Simulation summary

When the K_Ba defect in orthorhombic BaCO3 (barium carbonate) [Pmmn, no. 59] is calculated with DD-RSH-CAM (remark: further charges may be stable), the (0/-1) CTL above the VBM is 1.79 eV and the (0/-1) CTL below the CBM is 7.00 eV. We ran r²SCAN+rVV10 with HSE06 band edges on the V_In defect in monoclinic GaIn2BiS6 [P21/m, no. 11] (on the 2e position, fractional coordinates 0.24, 0.25, 0.78) and found that its (+3/+1) CTL above the VBM is 0.33 eV, its (+3/+1) CTL below the CBM is 2.38 eV, its (+1/-1) CTL above the VBM is 1.36 eV, its (+1/-1) CTL below the CBM is 1.36 eV, its (-1/-3) CTL above the VBM is 1.37 eV and its (-1/-3) CTL below the CBM is 1.35 eV. We ran r²SCAN with HSE06 band edges on the V_Sr defect in Ruddlesden-Popper strontium orthostannate [I4/mmm, no. 139] and found that its (-1/-2) CTL above the VBM is 1.47 eV and its (-1/-2) CTL below the CBM is 3.04 eV. We ran HSE06 on the La_Sr defect in trigonal Zn2SrSb2 [P-3m1, no. 164] and found that its (+1/0) CTL above the VBM is 0.38 eV and its (+1/0) CTL below the CBM is 0.00 eV. We ran r²SCAN with HSE06 band edges on the V_Ti defect in Ruddlesden-Popper strontium orthotitanate [I4/mmm, no. 139] and found that its (+3/+2) CTL above the VBM is 0.71 eV, its (+3/+2) CTL below the CBM is 2.81 eV, its (+2/+1) CTL above the VBM is 0.85 eV, its (+2/+1) CTL below the CBM is 2.67 eV and its (+1/0) CTL below the CBM is 2.30 eV. We ran HSE06 on the (Al_C + C_i) complex in cubic diamond (carbon) (remark: Al_C–C_i(+3) has rearranged away from the named sites; Al_C–C_i(+3) may not be converged; Al_C–C_i(+2) has rearranged away from the named sites) and found that its (+3/+2) CTL above the VBM is 0.64 eV and its (+3/+2) CTL below the CBM is 4.66 eV. When the Ti_Hf defect in La2Hf2O7 glass (site-averaged) is calculated with HSE06 (remark: this method failed its lab check; a learned potential made the glass), the (+1/0) CTL above the VBM is 0.80 eV, the (+1/0) CTL below the CBM is 4.53 eV, the (0/-1) CTL above the VBM is 3.96 eV and the (0/-1) CTL below the CBM is 1.37 eV. When the Se_i defect in tetragonal BeZnSe2 [I-42d, no. 122] is calculated with HSE06, the (+2/+1) CTL above the VBM is 0.34 eV, the (+2/+1) CTL below the CBM is 3.27 eV, the (+1/0) CTL above the VBM is 0.51 eV, the (+1/0) CTL below the CBM is 3.10 eV, the (0/-2) CTL above the VBM is 3.24 eV and the (0/-2) CTL below the CBM is 0.37 eV.